orthorhombic ZnSiAsP [I212121], As vacancy, defect formation energy minimized over growth conditions by r2SCAN with HSE06 band edges -> defect formation energy at mid-gap 2.44 eV